Simulation summary

amorphous Hf59Zr41 oxynitride with 39% N; r²SCAN+rVV10 (remark: a learned potential made the glass; this method failed its lab check; its conductivities tend to be low); Allen-Feldman thermal conductivity at 100 K 0.410 W/m·K; Allen-Feldman thermal conductivity at 150 K 0.569 W/m·K; Allen-Feldman thermal conductivity at 200 K 0.689 W/m·K; Allen-Feldman thermal conductivity at 250 K 0.777 W/m·K; Allen-Feldman thermal conductivity at 400 K 0.918 W/m·K; Allen-Feldman thermal conductivity at 500 K 0.962 W/m·K
Zn2InGa2 in I4/mmm, (112) surface, ending in Zn over InGa2; r²SCAN; Δz of surface Zn (positive away from the slab center) -0.32 Å
Ni2P2Se3S3 in P1; r²SCAN+rVV10; r.m.s. amplitude of vibration of selenium parallel to the a axis at 298 K 0.091 Å; RMS atomic displacement (Se, b axis, 298 K) 0.088 Å; 298 K rms displacement ⟨u_c²⟩^(1/2) of selenium atoms 0.110 Å; r.m.s. amplitude of vibration of sulfur parallel to the a axis at 298 K 0.085 Å; RMS atomic displacement (S, b axis, 298 K) 0.088 Å; 298 K rms displacement ⟨u_c²⟩^(1/2) of sulfur atoms 0.109 Å
TaRhIrAl in #119; r²SCAN; Al-site Vzz 0.90 ×10²¹ V/m²; Al quadrupolar asymmetry parameter ηQ 0.00; absolute value of the nuclear quadrupole coupling constant of aluminum 3.18 MHz; highest NQR transition frequency for Al 0.953 MHz
ScCo₄Sn₂Ge₄ in #121; r²SCAN; lattice parameter a 6.486 Å; unit cell dimension c 8.308 Å; theoretical density 7.685 g/cm3; average distance from each atom to its closest neighbor 2.376 Å; minimum interatomic distance 2.274 Å
Fe₂Si in #123; r²SCAN; L* (CIELAB colour) 77; CIELAB a* (+ red, − green) 2; CIE b* 1; C*ab 2
Ca₂Ni₄PdAs₃ in #115; r²SCAN; Ni 3d PDOS per atom integrated over occupied states 8.9; barycentre of the filled part of the Ni 3d band referenced to the Fermi energy -1.89 eV; Pd 4d PDOS per atom integrated over occupied states 9.4; barycentre of the filled part of the Pd 4d band referenced to the Fermi energy -3.14 eV; As 4s PDOS per atom integrated over occupied states 1.7; barycentre of the filled part of the As 4s band referenced to the Fermi energy -11.91 eV
SeF₆ in #229, at a pressure of 6 GPa; MN15-L; effective mass of electrons 0.65 m₀
Ti₆OsSi in #200; r²SCAN; bulk modulus B 151 GPa
MnFe₂ZnN in #123; PBEsol (remark: without LO-TO splitting); highest optical phonon frequency at Γ 593 cm-1
full-Heusler Ni₂ZrSn, 119Sn Mössbauer parameters; r²SCAN; Sn isomer shift relative to CaSnO₃ or SnO₂ 1.25 mm/s; electric quadrupole splitting at the tin nucleus 0.00 mm/s
Nd₂ZnSi₃ in #191; r²SCAN; modulus of rigidity 66 GPa; tensile modulus 159 GPa
Ru2Rh4In5Ga in I4mm; LDA (remark: doubtful: it includes the strain energy of another functional's geometry); ΔE_mix vs. P4/mmm RuRh₂Ga₃ and P4/mmm RuRh₂In₃ 22.16 meV/atom
Mn3TeO8 in Cmc21; r²SCAN+U; E_hull 67 meV/atom; theoretical density 5.05 g/cm3; formation energy with SOC -1.634 eV per atom
TaGa2 in P4/mmm; PBEsol; formation energy per atom 0.0 eV per atom
Mo₄W₅ in #164; HSE06; min. optical phonon freq. at Γ (imag. as negative) 125.7 cm-1